When F7Mn2 (P2_1/m) is calculated with r²SCAN+rVV10, the cell volume V is 233.5 Å³ and the number of formula units Z is 2.

We ran DFT (LDA) on Na2LiTaO4 (Cm) and found that its volume of the unit cell is 173.5 Å³ and its number of atoms in the cell is 16.

When Al2CdTe4 (I422) is calculated with PET-OMAD-S (machine-learned potential), the unit cell volume (14 atoms) is 405.9 Å³.

We ran DFT (PBE) on cubic lanthanum cobaltate (Pm-3m) and found that its cell volume V (5 atoms) is 56.20 Å³.

When Bi2InSe4 (R-3m) is calculated with LDA+SOC, the unit-cell volume (hexagonal axes, 21 atoms) is 543.0 Å³.

We ran DFT (r2SCAN) on LiScSe2 (P3m1) and found that its unit cell volume (Z = 1) is 90.31 Å³.

We ran DFT (PBEsol) on Al5As3P2 (R3m) and found that its conventional cell volume (hexagonal axes) is 657.2 Å³ and its number of formula units Z is 3.

We ran DFT (r2SCAN) on Sc3Ru2Cu (P4/mmm) and found that its cell volume (Z = 1) is 99.14 Å³ and its volume per atom is 16.52 Å³.